First-principles data

V3Mo2Cr intermetallic (space group Cmmm) by r2SCAN meta-GGA → D(E_F) 0.80 per eV per atom
lithium titanium vanadium nitride (Li2Ti3VN6) (space group C2/m) by DFT (PBEsol) → computed energy gap 0.0 eV
antifluorite Mg2Pb by r2SCAN shifted to the HSE06 gap → refractive index n (λ → ∞) 4.37, high-frequency dielectric constant 19.1, RI at 589 nm 5.00, direct absorption onset at α = 1 μm⁻¹ 0.85 eV, computed blueshift of the absorption onset from the bandgap 0.63 eV, direct absorption onset at α = 10 μm⁻¹ 1.49 eV
Pd7In5 intermetallic (space group C2/m) by r2SCAN meta-GGA → ρλ along the worst axis 15.8 ×10⁻¹⁶ Ω m²
cobalt gallium germanide (CoGaGe) (space group F-43m) by PET-OMAD-S (machine-learned potential) → longitudinal sound velocity v_l (polycrystalline) 5.061 km/s, polycrystalline transverse sound velocity 2.506 km/s, elastic Debye temperature θ_D 344.0 K
W3VS7Te (space group P3m1), W-site Ga (site 1 of 3), 1/12 substitution by rVV10 → a-axis length 3.283 Å, lattice constant c 25.08 Å, mean distance between the dopant and its 6 nearest neighbours 2.482 Å, volume change per atom 0.862 %
ScAlSe2O6F2 (space group Pm) by r2SCAN+D3(BJ)-ATM → electron effective mass m* 1.60 m_e
tantalum niobium antimonide (TaNb2Sb3) (space group Imm2), at a pressure of 6 GPa by HSEsol → computed energy gap 0.0 eV
Cs2KSrPb2Po(CO3)2F3 (space group P3m1) by HSE06 hybrid DFT (remark: without spin-orbit coupling) → computed energy gap 1.6 eV
DySBr (space group Pmmn) by r2SCAN+rVV10 → hole DOS effective mass 1.3 m_e, effective density of states in the valence band at room temperature 3.5e+19 cm⁻³, energy separation between the two highest valence bands 0.05 eV
RhCo3 intermetallic (space group P-6m2) by WC → density of states within about 0.2 eV of the Fermi energy 1.119 states/eV per atom, mean Fermi speed 2.911 10⁵ m/s, spin polarisation of the electronic states near the Fermi level -23.50 %, max. atomic spin moment m_s 1.773 Bohr magnetons
C10H18BF3NO3PS (space group P-1) by r2SCAN+rVV10 → S quadrupolar coupling constant C_Q (absolute value) 5.46 MHz, frequency of the uppermost S NQR line 2.77 MHz
C32H26Mn2N4O10 (space group P-1) by r2SCAN+rVV10 → modulus of elasticity in shear 5.8 GPa, elastic modulus (E) 15.8 GPa, Poisson's ratio 0.37, mass density 1.77 g/cm^3, hydrostatic bulk modulus 18.9 GPa, universal anisotropy index A^U 7.2
yttrium gallium telluride (Y5GaTe5) (space group C2/m) by r2SCAN+rVV10 → elastic stiffness C11 95.1 GPa, elastic stiffness C12 16.6 GPa, elastic stiffness C13 29.7 GPa, elastic stiffness C22 142 GPa, elastic stiffness C23 15.6 GPa, elastic stiffness C33 97.6 GPa
Na3Mn2US6 (space group C2/m) by r2SCAN meta-GGA → Mn 3d electron count per atom (filled states) 5.3, occupied Mn 3d band center relative to the valence band maximum -2.57 eV, U 6d electron count per atom (filled states) 2.6, U 5f electron count per atom (filled states) 2.9, occupied U 5f band center relative to the valence band maximum -1.06 eV, S 3p electron count per atom (filled states) 4.9
hafnium iron ruthenium germanide (HfFeRuGe) (space group F-43m), at a temperature of 600 K by r2SCAN meta-GGA → lattice thermal conductivity 6.9 W m⁻¹ K⁻¹, lattice thermal conductivity without isotope scattering 7.3 W m⁻¹ K⁻¹, lattice thermal conductivity of a polycrystal with 100 nm grains 5.4 W m⁻¹ K⁻¹, lattice component of thermal diffusivity 2.4 mm²/s, isochoric heat capacity Cv 2.88 MJ/(m³ K), mode-heat-capacity-weighted average anharmonic linewidth as a percentage of frequency 1.0
VRhSn intermetallic (space group F-43m) by r2SCAN meta-GGA → lowest zone-centre optic mode frequency (negative when imaginary) 198.8 cm⁻¹, mean κ_lat (T = 300 K) 13.62 W m⁻¹ K⁻¹, mean κ_lat of the monoisotopic crystal at room temperature 14.05 W m⁻¹ K⁻¹
Sc3Pd4Al intermetallic (space group I4/mmm) by r2SCAN meta-GGA → bandwidth of hyperbolic dispersion 0.00 eV, average interband contribution to Im(ε) in the 800–2500 nm range 31
La6PSe3S2 (space group C2/m) by r2SCAN+rVV10 → phosphorus electric field gradient (V_zz) 0.30 ×10²¹ V/m², EFG asymmetry parameter η at the P site 0.85, sulfur electric field gradient (V_zz) -0.26 ×10²¹ V/m², EFG asymmetry parameter η at the S site 0.77, S quadrupolar coupling constant C_Q (absolute value) 0.434 MHz, frequency of the uppermost S NQR line 0.237 MHz
SrAg2O4 (space group I41/a), at 300 K by r2SCAN meta-GGA → κ_L along a 13 W m⁻¹ K⁻¹, lattice thermal conductivity along the b axis 13 W m⁻¹ K⁻¹, lattice thermal conductivity along the c axis 16 W m⁻¹ K⁻¹
Ca2Ni3CuSi2 (space group P3m1), neutral Si vacancy (next to 3 Cu and 3 Ni), 32-atom cell by r2SCAN meta-GGA → density of states within about 0.4 eV of the Fermi energy 0.512 states/eV per atom
ZnAl2TiO6 (space group R3) by DFT (PBEsol) → computed energy gap 3.1 eV
potassium lithium beryllium fluoride (KLiBeF4) (space group P63), mobile electrons by HSE06+SOC → Seebeck coefficient (1e+18 cm⁻³ doping, 300 K) -438 μV/K, Seebeck coefficient (1e+19 cm⁻³ doping, 300 K) -245 μV/K, Seebeck coefficient (1e+20 cm⁻³ doping, 300 K) -87 μV/K
La4BiNTe (space group Cmcm) by r2SCAN+rVV10 → D(E_F) 0.60 per eV per atom